{"formula": "tetragonal yttrium iron phosphide YFe2P2", "sg": "I4/mmm, no. 139", "case": "keeping the YRu2P2 lattice", "xc": "PET-OMat-S (machine-learned potential)", "lowest q = 0 optical phonon frequency ν_opt (minus sign if imaginary) [1/cm]": 110.5}
{"formula": "monoclinic Cd5ZnSeS3Te2", "sg": "Cm, no. 8", "case": "(010) biaxial strain, ε = -2%", "xc": "PBEsol", "lowest q = 0 optical phonon frequency ν_opt (minus sign if imaginary) [1/cm]": 29.78}